Computed values

LuThSi2 (space group C2/c, No. 15), (001) facet
functional: r²SCAN
remark: on (001), next to Lu and Th, at a higher saddle than the lowest, with the bond at 1.31 Å
r2SCAN transition-state energy for N2 dissociation: -0.11 eV